First-principles data

1. Al25Si12.5O62.5 glass, N_O: HSE (remark: this method missed its lab check; a learned potential made the glass; HSE06 spreads holes too much in silica) spread (1σ) across sites of the vertical defect level above E_v for charge 0 to -1 0.45 eV, spread (1σ) across sites of the vertical defect level above E_v for charge -1 to 0 0.31 eV
2. Nb28.57O71.43 glass, Ru_Nb: HSE (remark: this method missed its lab check; a learned potential made the glass) spread (1σ) across sites of the vertical defect level above E_v for charge -3 to -2 0.29 eV
3. In40O60 glass, v_In: HSE (remark: this method missed its lab check; a learned potential made the glass; only 3 of 6 sites gave a value) spread (1σ) across sites of the vertical defect level above E_v for charge -3 to -2 0.03 eV
4. amorphous La2Si2O7, Pt on Si's site: HSE (remark: this method missed its lab check; a learned potential made the glass) spread (1σ) across sites of the vertical defect level above E_v for charge -3 to -4 0.63 eV, spread (1σ) across sites of the vertical defect level above E_v for charge -4 to -3 0.40 eV
5. Ta28.57O71.43 glass, P_Ta: HSE (remark: this method missed its lab check; a learned potential made the glass) spread (1σ) across sites of the vertical defect level above E_v for charge -2 to -1 0.25 eV
6. amorphous Si3N4, Bi on Si's site: HSE (remark: this method missed its lab check in oxides; a learned potential made the glass; only 3 of 6 sites gave a value) spread (1σ) across sites of the vertical defect level above E_v for charge 0 to +1 0.38 eV
7. Si33.33O66.67 glass, Cl_i: HSE (remark: this method missed its lab check; a learned potential made the glass; HSE06 spreads holes too much in silica) spread (1σ) across sites of the vertical defect level above E_v for charge +1 to 0 0.80 eV, spread (1σ) across sites of the vertical defect level above E_v for charge 0 to -1 0.24 eV, spread (1σ) across sites of the vertical defect level above E_v for charge -1 to 0 0.08 eV
8. amorphous SnO2, Ti on Sn's site: HSE (remark: this method missed its lab check; a learned potential made the glass) spread (1σ) across sites of the vertical defect level above E_v for charge +1 to 0 0.43 eV
9. W25O75 glass, Re_W: HSE (remark: this method missed its lab check; a learned potential made the glass; only 3 of 6 sites gave a value) spread (1σ) across sites of the vertical defect level above E_v for charge +1 to 0 0.42 eV
10. Na22.22Si22.22O55.56 glass, vanadium substitutional on silicon: HSE (remark: this method missed its lab check; a learned potential made the glass; HSE06 spreads holes too much in silica; often inside a band) spread (1σ) across sites of the vertical defect level above E_v for charge 0 to -1 0.43 eV
11. Y40O60 glass, Mg_i: HSE (remark: this method missed its lab check; a learned potential made the glass; only 2 of 6 sites gave a value) spread (1σ) across sites of the vertical defect level above E_v for charge +1 to +2 0.45 eV
12. Si40N40O20 glass, N_i: HSE (remark: this method missed its lab check in oxides; a learned potential made the glass; only 2 of 6 sites gave a value) spread (1σ) across sites of the vertical defect level above E_v for charge -1 to 0 0.42 eV